Compound  Space group  Theory  Result
cubic PdSn  No. 221  GGA-PBE  unit-cell volume 38.28 Å³; number of formula units Z 1; volume per atom 19.14 Å³
monoclinic PtPdIr6Si4  No. 6  r²SCAN  unit cell volume (12 atoms) 163.9 Å³
trigonal ZnCr4AsS4  No. 156  r²SCAN  unit cell volume 170.6 Å³; number of formula units Z 1
rhombohedral LiRuO3  No. 148  GGA-PBEsol  unit cell volume (hexagonal axes) 314.8 Å³; number of atoms in the cell 30
KHCl2  I4/mcm  PET-OMat-S+D3(BJ) (machine-learned potential)  cell volume V (Z = 4) 372.6 Å³
tetragonal CoZnGe2  No. 136  r²SCAN  unit cell volume (Z = 4) 249.1 Å³
monoclinic MgCdSi2Sb2As2  No. 5  mBEEF  volume of the conventional unit cell 426.9 Å³; number of formula units Z 2; volume per atom 26.68 Å³
trigonal TiTa2V3N6  No. 156  LDA  volume of the conventional unit cell 110.6 Å³; number of atoms in the cell 12; volume per atom 9.214 Å³
SrPtAgGa2  P4/nmm  GGA-PBEsol  cell volume V 202.6 Å³; number of atoms in the cell 10
trigonal GaAl2N2As  No. 156  GGA-PBE  unit cell volume (Z = 1) 85.51 Å³; volume per atom 14.25 Å³
Ti4N  Pm-3m  PET-OMAD-S (machine-learned potential)  volume of the unit cell 70.03 Å³; number of atoms in the cell 5
Y3N2  P-3m1  r2SCAN+D4  cell volume V 91.40 Å³; number of atoms in the cell 5